DFT results

Within r2SCAN+rVV10, Tl4TbTe5 (space group C2/m) (remark: 4f moments left out) is found to have a magnetic moment of 0.00 μB/formula unit.
Mn2CuScS4 (space group P4/mmm) was studied in DFT (PBEsol) (remark: another spin order may be lower), where its magnetic moment equals 2.58 μB/formula unit.
Within DFT (PBE), Sr3Au3Sb4 (space group I-43d) is found to have a magnetic moment of 0.00 μB/formula unit.
Within DFT (r2SCAN), Ir3MnNb12 (space group Fm-3) (remark: the magnetic order is undecided) is found to have a magnetic moment of 0.00 μB/formula unit.
ZnSeO3 (space group Pnma) was studied in r2SCAN+D4, where its magnetic moment equals 0.00 μB/formula unit.
Within DFT (r2SCAN), HgMgTe2 (space group R3m) is found to have a magnetic moment of 0.00 μB/formula unit.
NiGa2Se4 (space group P-3m1) was studied in r2SCAN+rVV10, where its magnetic moment equals 0.00 μB/formula unit.
Er2LaSi4 (space group Immm) was studied in DFT (r2SCAN) (remark: 4f moments left out), where its magnetic moment equals 0.00 μB/formula unit.
AlLaN2 (space group I-42d) was studied in DFT (r2SCAN), where its magnetic moment equals 0.00 μB/formula unit.
In2RhLa5 (space group I4/mcm) was studied in r2SCAN+rVV10, where its magnetic moment equals 1.33 μB/formula unit.
Within DFT-LDA, CoFeB (space group Ima2) is found to have a magnetic moment of 2.65 μB/formula unit.
Chevrel phase Mo6HoSe8 was studied in r2SCAN+rVV10 (remark: 4f moments left out), where its magnetic moment equals 0.00 μB/formula unit.
Ag7NaCl12 (space group Im-3) was studied in DFT (r2SCAN), where its magnetic moment equals 2.74 μB/formula unit.
Co2GeSiS6 (space group P42cm) was studied in DFT (r2SCAN), where its magnetic moment equals 0.00 μB/formula unit.
Li2O2 (space group P-6m2) was studied in PBE0, where its magnetic moment equals 0.00 μB/formula unit.
AlPd5P (space group P4/mmm) was studied in DFT (r2SCAN), where its magnetic moment equals 0.00 μB/formula unit.
AlY3H4 (space group P4/mmm) was studied in DFT (r2SCAN), where its magnetic moment equals 0.00 μB/formula unit.
Ti3K5F14 (space group P4/mnc) was studied in r2SCAN+U (remark: the magnetic order is undecided), where its magnetic moment equals 3.00 μB/formula unit.
Within DFT (r2SCAN), IrB (space group P-6m2) is found to have a magnetic moment of 0.00 μB/formula unit.
Within DFT (r2SCAN), Mg2BC (space group R3m) is found to have a magnetic moment of 0.00 μB/formula unit.
TiMo6Te6 (space group C2/m) was studied in r2SCAN+rVV10, where its magnetic moment equals 0.00 μB/formula unit.
InZn3Mg12Se16 (space group R3m) was studied in DFT (r2SCAN), where its magnetic moment equals 0.00 μB/formula unit.
Within hybrid DFT (HSE06), Ga2TeS2 (space group I41md) is found to have a magnetic moment of 0.00 μB/formula unit.
Within DFT (r2SCAN), Hf2BN (space group Fd-3m) is found to have a magnetic moment of 0.00 μB/formula unit.
MnCdTe2 (space group P4/mmm) was studied in DFT (PBEsol) (remark: not the ground state), where its magnetic moment equals 4.68 μB/formula unit.
Within hybrid DFT (HSE06), NaCuZnTe2 (space group P3m1) is found to have a magnetic moment of 0.00 μB/formula unit.
Within DFT (PBEsol), Sc6In2N (space group Fm-3m) is found to have a magnetic moment of 0.00 μB/formula unit.
BiPtSrCs3 (space group Pmn21) was studied in r2SCAN+rVV10, where its magnetic moment equals 0.00 μB/formula unit.
Y2MgTe4 (space group Imma) was studied in r2SCAN+rVV10, where its magnetic moment equals 0.00 μB/formula unit.
Be9B40 (space group P1) was studied in DFT (r2SCAN), where its magnetic moment equals 0.00 μB/formula unit.
Within DFT (r2SCAN), Cd3Li2O4 (space group C2/m) is found to have a magnetic moment of 0.00 μB/formula unit.
Within DFT (r2SCAN), VZrHfN3 (space group Imm2) (remark: another spin order may be lower) is found to have a magnetic moment of 2.19 μB/formula unit.